Calculated properties

Formula	Symmetry	measured	Theory	Remark	Result
Ba₂CdUO₆	Fm3̄m	-	r²SCAN	-	formation energy relative to the convex hull 20 meV per atom; cohesion energy 5.72 eV per atom; volumetric mass density 7.40 g cm⁻³; spin-orbit-corrected formation energy per atom -2.980 eV per atom
LaGdH₂I₄	P6̄m2	-	r2SCAN+rVV10	-	formation energy relative to the convex hull 9 meV per atom; cohesion energy 3.82 eV per atom; volumetric mass density 5.88 g cm⁻³; spin-orbit-corrected formation energy per atom -1.431 eV per atom
Li₂MoCl₆	R3̄	-	r2SCAN+U+rVV10	-	formation energy relative to the convex hull 0.0 meV per atom; volumetric mass density 2.78 g cm⁻³
Sr3MnNb2O9	P-3m1	-	r2SCAN+U	-	formation energy relative to the convex hull 7 meV per atom; volumetric mass density 5.40 g cm⁻³
NaAmGeO4	Pnma	-	r²SCAN	-	formation energy relative to the convex hull 0.0 meV per atom; cohesion energy 5.08 eV per atom; volumetric mass density 6.50 g cm⁻³; spin-orbit-corrected formation energy per atom -2.448 eV per atom
Fr2ReI6	Fm-3m	-	r2SCAN+rVV10	-	formation energy relative to the convex hull 0.0 meV per atom; volumetric mass density 6.11 g cm⁻³; spin-orbit-corrected formation energy per atom -0.857 eV per atom
Mn₂PtO₆	P321	-	r2SCAN+U	-	formation energy relative to the convex hull 69 meV per atom; volumetric mass density 7.66 g cm⁻³; spin-orbit-corrected formation energy per atom -1.406 eV per atom
Ce₂I₃Cl₂	C2/m	-	r2SCAN+U	-	formation energy relative to the convex hull 15 meV per atom; volumetric mass density 4.77 g cm⁻³
C₃H₁₀BF₄N	P2₁/m	-	r2SCAN+rVV10	-	formation energy relative to the convex hull 76 meV per atom; cohesion energy 4.25 eV per atom; volumetric mass density 1.56 g cm⁻³
Mg₃₀NiCrO₃₂	P4/mmm	-	r2SCAN+U	-	formation energy relative to the convex hull 31 meV per atom; volumetric mass density 3.76 g cm⁻³
BaAgScS3	P21/m	-	r²SCAN	-	formation energy relative to the convex hull 25 meV per atom; cohesion energy 4.75 eV per atom; volumetric mass density 4.59 g cm⁻³
Zn₃Ti₂O₇	Cmc2₁	-	r²SCAN	-	formation energy relative to the convex hull 68 meV per atom; cohesion energy 5.23 eV per atom; volumetric mass density 5.49 g cm⁻³
Sr₂CeZnS₅	Cmc2₁	-	r²SCAN	-	formation energy relative to the convex hull 35 meV per atom; cohesion energy 4.61 eV per atom; volumetric mass density 4.12 g cm⁻³
TbInSnCl₆	P312	-	r2SCAN+rVV10	4f levels left out	formation energy relative to the convex hull 72 meV per atom; volumetric mass density 3.51 g cm⁻³; spin-orbit-corrected formation energy per atom -1.781 eV per atom
Pa2SI8	C2/m	-	r2SCAN+rVV10	-	formation energy relative to the convex hull 72 meV per atom; cohesion energy 3.64 eV per atom; volumetric mass density 4.77 g cm⁻³; spin-orbit-corrected formation energy per atom -1.068 eV per atom
CaCo(SeO₄)₂	R3̄	-	r2SCAN+U	-	formation energy relative to the convex hull 94 meV per atom; volumetric mass density 4.37 g cm⁻³
C12H16Cl6N2O3	P2/c	-	r2SCAN+rVV10	-	formation energy relative to the convex hull 174 meV per atom; cohesion energy 4.41 eV per atom; volumetric mass density 1.59 g cm⁻³
Ba₃In₂TeO₉	Immm	-	r²SCAN	-	formation energy relative to the convex hull 0.0 meV per atom; cohesion energy 4.87 eV per atom; volumetric mass density 6.96 g cm⁻³; spin-orbit-corrected formation energy per atom -2.279 eV per atom
Rb₃Y₂AcTe₆	C2/m	-	r2SCAN+rVV10	-	formation energy relative to the convex hull 11 meV per atom; cohesion energy 4.19 eV per atom; volumetric mass density 5.08 g cm⁻³; spin-orbit-corrected formation energy per atom -1.676 eV per atom
C19H15FO2	P-1	-	r2SCAN+rVV10	-	formation energy relative to the convex hull 177 meV per atom; cohesion energy 5.26 eV per atom; volumetric mass density 1.40 g cm⁻³
CsAcHgTe3	Cmcm	-	r2SCAN+rVV10	-	formation energy relative to the convex hull 0.0 meV per atom; cohesion energy 3.41 eV per atom; volumetric mass density 6.41 g cm⁻³; spin-orbit-corrected formation energy per atom -1.271 eV per atom
Tl₄Sb₂O₅	Cm	-	r²SCAN	-	formation energy relative to the convex hull 57 meV per atom; cohesion energy 3.53 eV per atom; volumetric mass density 7.28 g cm⁻³; spin-orbit-corrected formation energy per atom -0.962 eV per atom
MgScON	P4/mmm	-	r²SCAN	-	formation energy relative to the convex hull 77 meV per atom; cohesion energy 5.84 eV per atom; volumetric mass density 3.90 g cm⁻³
silver metasilicate	P2₁2₁2₁	density = 6070 kg/m³ (orthorhombic)	r²SCAN	-	formation energy relative to the convex hull 13 meV per atom; cohesion energy 4.73 eV per atom; volumetric mass density 6.01 g cm⁻³
Rb₃Ca₂H₄F₃	Immm	-	r²SCAN	-	formation energy relative to the convex hull 1 meV per atom; cohesion energy 3.34 eV per atom; volumetric mass density 2.81 g cm⁻³
Cs₂BeS₂	P2₁/c	-	r2SCAN+rVV10	-	formation energy relative to the convex hull 0.0 meV per atom; cohesion energy 3.69 eV per atom; volumetric mass density 3.52 g cm⁻³
K3PmTb2Se6	C2/m	-	r2SCAN+rVV10	4f levels left out	formation energy relative to the convex hull 1 meV per atom; volumetric mass density 5.01 g cm⁻³
LiCeF4	I41/a	-	r2SCAN+U	-	formation energy relative to the convex hull 31 meV per atom; volumetric mass density 4.60 g cm⁻³
LaAlH₆	R3̄m	-	r²SCAN	-	formation energy relative to the convex hull 0.0 meV per atom; cohesion energy 3.12 eV per atom; volumetric mass density 3.69 g cm⁻³
potassium tetrafluorocobaltate(II)	C2/m	K2CoF4 (I4/mmm): density = 3.22 g/cm³	r2SCAN+U	-	formation energy relative to the convex hull 0.0 meV per atom; volumetric mass density 3.29 g cm⁻³
Rb₃SmV₂O₈	P3̄m1	-	r²SCAN	4f levels left out	formation energy relative to the convex hull 0.0 meV per atom; volumetric mass density 4.21 g cm⁻³
KNpF₈	P4/nmm	-	r²SCAN	-	formation energy relative to the convex hull 5 meV per atom; cohesion energy 4.16 eV per atom; volumetric mass density 4.86 g cm⁻³; spin-orbit-corrected formation energy per atom -2.971 eV per atom